Simulation summary

Within r2SCAN meta-GGA, B4CoZr (Pbam, no. 55) is found to have an energy above the convex hull of 0.0 meV/atom, a cohesive energy per atom of 6.50 eV atom⁻¹, a DOS at the Fermi level of 0.31 per eV per atom, an unenhanced Sommerfeld coefficient γ of 4.38 mJ/(mol K²) and a calculated density of 6.15 g cm⁻³.
Within r2SCAN meta-GGA, C3Ga3Mo4Ti2 (C2/c, no. 15) is found to have an energy above the convex hull of 53 meV/atom, a cohesive energy per atom of 5.69 eV atom⁻¹, a DOS at the Fermi level of 0.44 per eV per atom, an unenhanced Sommerfeld coefficient γ of 12.5 mJ/(mol K²) and a calculated density of 7.56 g cm⁻³.
L10 NiPt (P4/mmm, no. 123) was studied in r2SCAN meta-GGA, where its energy above the convex hull equals 0.0 meV/atom, its cohesive energy per atom equals 5.30 eV atom⁻¹, its DOS at the Fermi level equals 1.01 per eV per atom, its unenhanced Sommerfeld coefficient γ equals 4.74 mJ/(mol K²), its calculated density equals 16.06 g cm⁻³ and its heat of formation with spin-orbit effects included equals -0.124 eV atom⁻¹. In the lab, Pt0.5Ni0.5 (alloy, Fm-3m) shows a formation enthalpy of -9.264 kJ/mol (298 K, solid solution, from solid Pt and Ni). In the lab, Pt0.5Ni0.5 (alloy, disordered fcc, Fm-3m) shows a Sommerfeld coefficient of 12.81 mJ/(mol K²) (polycrystal, disordered, low-temperature specific heat).
Within r²SCAN+U, Ca2Ni9O13 (C2/m) is found to have an energy above the convex hull of 53 meV/atom, a DOS at the Fermi level of 0.34 per eV per atom, an unenhanced Sommerfeld coefficient γ of 19.2 mJ/(mol K²) and a calculated density of 5.79 g cm⁻³.
Within r2SCAN meta-GGA, Y4NpS5 (I4/mmm) is found to have an energy above the convex hull of 2 meV/atom, a cohesive energy per atom of 5.79 eV atom⁻¹, a DOS at the Fermi level of 0.47 per eV per atom, an unenhanced Sommerfeld coefficient γ of 11.1 mJ/(mol K²), a calculated density of 5.86 g cm⁻³ and a heat of formation with spin-orbit effects included of -2.209 eV atom⁻¹.
Al3Ta2Zn (P63/mmc, no. 194) was studied in r2SCAN meta-GGA, where its energy above the convex hull equals 35 meV/atom, its cohesive energy per atom equals 5.01 eV atom⁻¹, its DOS at the Fermi level equals 0.30 per eV per atom, its unenhanced Sommerfeld coefficient γ equals 4.26 mJ/(mol K²), its calculated density equals 9.26 g cm⁻³ and its heat of formation with spin-orbit effects included equals -0.314 eV atom⁻¹.
CuGeNi2O6 (R3, no. 146) was studied in r²SCAN+U, where its energy above the convex hull equals 84 meV/atom, its DOS at the Fermi level equals 0.15 per eV per atom, its unenhanced Sommerfeld coefficient γ equals 3.5 mJ/(mol K²) and its calculated density equals 6.16 g cm⁻³.
ClLa2Os2 (P63/mmc, no. 194) was studied in r²SCAN+rVV10, where its energy above the convex hull equals 0.0 meV/atom, its cohesive energy per atom equals 6.28 eV atom⁻¹, its DOS at the Fermi level equals 0.60 per eV per atom, its unenhanced Sommerfeld coefficient γ equals 7.05 mJ/(mol K²), its calculated density equals 8.90 g cm⁻³ and its heat of formation with spin-orbit effects included equals -0.894 eV atom⁻¹.
AlPdTi4 (P4/mmm, no. 123) was studied in r2SCAN meta-GGA, where its energy above the convex hull equals 28 meV/atom, its cohesive energy per atom equals 4.78 eV atom⁻¹, its DOS at the Fermi level equals 0.61 per eV per atom, its unenhanced Sommerfeld coefficient γ equals 8.64 mJ/(mol K²) and its calculated density equals 5.54 g cm⁻³.
In8La3Ni3 (C2/m, no. 12) was studied in r2SCAN meta-GGA, where its energy above the convex hull equals 75 meV/atom, its cohesive energy per atom equals 3.66 eV atom⁻¹, its DOS at the Fermi level equals 0.52 per eV per atom, its unenhanced Sommerfeld coefficient γ equals 17.2 mJ/(mol K²) and its calculated density equals 7.83 g cm⁻³.
Br5Cs2LiTl (Cmc21, no. 36) was studied in r²SCAN+rVV10, where its energy above the convex hull equals 97 meV/atom, its cohesive energy per atom equals 2.91 eV atom⁻¹, its DOS at the Fermi level equals 0.09 per eV per atom, its unenhanced Sommerfeld coefficient γ equals 1.89 mJ/(mol K²), its calculated density equals 4.47 g cm⁻³ and its heat of formation with spin-orbit effects included equals -1.458 eV atom⁻¹.
Within r2SCAN meta-GGA, Sc4Ir2PdGa (R-3m) is found to have an energy above the convex hull of 27 meV/atom, a cohesive energy per atom of 5.61 eV atom⁻¹, a DOS at the Fermi level of 0.52 per eV per atom, an unenhanced Sommerfeld coefficient γ of 9.84 mJ/(mol K²), a calculated density of 8.84 g cm⁻³ and a heat of formation with spin-orbit effects included of -0.935 eV atom⁻¹.
Within r2SCAN meta-GGA, Ga4Ge2RuY2 (I4/mmm, no. 139) is found to have an energy above the convex hull of 13 meV/atom, a cohesive energy per atom of 4.37 eV atom⁻¹, a DOS at the Fermi level of 0.38 per eV per atom, an unenhanced Sommerfeld coefficient γ of 8.01 mJ/(mol K²) and a calculated density of 6.69 g cm⁻³.
Within r²SCAN+rVV10, Ag3SbTe4 (C2/m, no. 12) is found to have an energy above the convex hull of 22 meV/atom, a cohesive energy per atom of 2.86 eV atom⁻¹, a DOS at the Fermi level of 0.40 per eV per atom, an unenhanced Sommerfeld coefficient γ of 7.52 mJ/(mol K²), a calculated density of 7.58 g cm⁻³ and a heat of formation with spin-orbit effects included of -0.060 eV atom⁻¹.
AuS5Sr2U (Cmc21, no. 36) was studied in r2SCAN meta-GGA, where its energy above the convex hull equals 54 meV/atom, its cohesive energy per atom equals 4.72 eV atom⁻¹, its DOS at the Fermi level equals 0.33 per eV per atom, its unenhanced Sommerfeld coefficient γ equals 7.02 mJ/(mol K²), its calculated density equals 5.87 g cm⁻³ and its heat of formation with spin-orbit effects included equals -1.704 eV atom⁻¹.
La2PtSn2 (C2/m, no. 12) was studied in r2SCAN meta-GGA, where its energy above the convex hull equals 16 meV/atom, its cohesive energy per atom equals 5.06 eV atom⁻¹, its DOS at the Fermi level equals 0.63 per eV per atom, its unenhanced Sommerfeld coefficient γ equals 7.40 mJ/(mol K²), its calculated density equals 8.58 g cm⁻³ and its heat of formation with spin-orbit effects included equals -1.041 eV atom⁻¹.
Cu2GeZr (Cmcm, no. 63) was studied in r2SCAN meta-GGA, where its energy above the convex hull equals 98 meV/atom, its cohesive energy per atom equals 4.72 eV atom⁻¹, its DOS at the Fermi level equals 0.33 per eV per atom, its unenhanced Sommerfeld coefficient γ equals 3.12 mJ/(mol K²) and its calculated density equals 8.00 g cm⁻³.
AgZnIn10S16 (P-4m2) was studied in r2SCAN meta-GGA, where its energy above the convex hull equals 11 meV/atom, its cohesive energy per atom equals 3.45 eV atom⁻¹, its DOS at the Fermi level equals 0.13 per eV per atom, its unenhanced Sommerfeld coefficient γ equals 8.4 mJ/(mol K²) and its calculated density equals 4.74 g cm⁻³.
Ag2Ga2Mg4Zn (P-1, no. 2) was studied in r2SCAN meta-GGA, where its energy above the convex hull equals 81 meV/atom, its cohesive energy per atom equals 2.30 eV atom⁻¹, its DOS at the Fermi level equals 0.24 per eV per atom, its unenhanced Sommerfeld coefficient γ equals 5.13 mJ/(mol K²) and its calculated density equals 5.17 g cm⁻³.
Within r2SCAN meta-GGA, V2WRh5 (Pbam) is found to have an energy above the convex hull of 52 meV/atom, a cohesive energy per atom of 5.89 eV atom⁻¹, a DOS at the Fermi level of 0.66 per eV per atom, an unenhanced Sommerfeld coefficient γ of 12.32 mJ/(mol K²), a calculated density of 12.06 g cm⁻³ and a heat of formation with spin-orbit effects included of -0.317 eV atom⁻¹.
Al2MgNi9 (P4/mmm, no. 123) was studied in r2SCAN meta-GGA, where its energy above the convex hull equals 32 meV/atom, its cohesive energy per atom equals 4.52 eV atom⁻¹, its DOS at the Fermi level equals 0.49 per eV per atom, its unenhanced Sommerfeld coefficient γ equals 14.0 mJ/(mol K²) and its calculated density equals 7.49 g cm⁻³.
Within r2SCAN meta-GGA, monoclinic BaIrO3 (C2/m, no. 12) is found to have an energy above the convex hull of 11 meV/atom, a cohesive energy per atom of 5.35 eV atom⁻¹, a DOS at the Fermi level of 0.31 per eV per atom, an unenhanced Sommerfeld coefficient γ of 3.65 mJ/(mol K²), a calculated density of 8.94 g cm⁻³ and a heat of formation with spin-orbit effects included of -1.835 eV atom⁻¹. Measurements on BaIrO3 (3C) find a Sommerfeld coefficient of 6.85 mJ/(mol K²) (low-temperature specific heat). Measurements on BaIrO3 (5H, C2/m) find a density of 9.08 g/cm³ (crystallographic density).
Within r2SCAN meta-GGA, HgPa (P-6m2, no. 187) is found to have an energy above the convex hull of 45 meV/atom, a cohesive energy per atom of 3.43 eV atom⁻¹, a DOS at the Fermi level of 1.45 per eV per atom, an unenhanced Sommerfeld coefficient γ of 6.82 mJ/(mol K²), a calculated density of 14.9 g cm⁻³ and a heat of formation with spin-orbit effects included of -0.042 eV atom⁻¹.
Ba2PdSn6 (P-3m1, no. 164) was studied in r2SCAN meta-GGA, where its energy above the convex hull equals 51 meV/atom, its cohesive energy per atom equals 3.64 eV atom⁻¹, its DOS at the Fermi level equals 0.36 per eV per atom, its unenhanced Sommerfeld coefficient γ equals 7.74 mJ/(mol K²), its calculated density equals 6.91 g cm⁻³ and its heat of formation with spin-orbit effects included equals -0.555 eV atom⁻¹.